crystal; space group; method; result
HfGeBr₄Cl₂; P1; r2SCAN meta-GGA; unit-cell volume (Z = 1) 259.9 Å³
GaZrSe; P4/nmm; DFT-LDA; unit-cell volume (6 atoms) 110.1 Å³
Ba3CaSi2; Ibam; optB86b-vdW; "unit-cell volume 851.8 Å³; number of atoms in the cell 24"
AgH₄WNTe₄; I4̄; DFT-LDA; "unit-cell volume 434.2 Å³; number of formula units Z 2; volume per atom 19.74 Å³"
WKCs₂F₆; Fm3̄m; PET-MAD-S 1.6 (machine-learned potential); "unit-cell volume (Z = 4) 768.8 Å³; volume per atom 19.22 Å³"
TiTaRu2; P4/mmm; PET-MAD-S 1.6 (machine-learned potential); "unit-cell volume 61.02 Å³; number of atoms in the cell 4"
Nb₄TaHf; Pm; r2SCAN meta-GGA; "unit-cell volume 111.9 Å³; number of formula units Z 1; volume per atom 18.65 Å³"
SnV2Br6; P2221; r2SCAN meta-GGA; "unit-cell volume 551.9 Å³; number of atoms in the cell 18; volume per atom 30.66 Å³"